| Crystal | Symmetry | Method | Result |
|---|---|---|---|
| Sc3NS2 | Immm | r2SCAN | energy above the convex hull 105 meV per atom; cohesive energy of the solid 5.83 eV per atom; density of states at the Fermi level 0.40 per eV per atom; Sommerfeld parameter γ from the bare DOS at E_F 5.70 mJ/(mol K²); D_calc 3.79 g cm⁻³ |
| LuCmN2 | R-3m | r2SCAN | energy above the convex hull 37 meV per atom; cohesive energy of the solid 6.21 eV per atom; density of states at the Fermi level 0.06 per eV per atom; Sommerfeld parameter γ from the bare DOS at E_F 0.16 ×10⁻⁴ k_B/K per atom; D_calc 12.79 g cm⁻³; net magnetisation 7 μB per formula unit |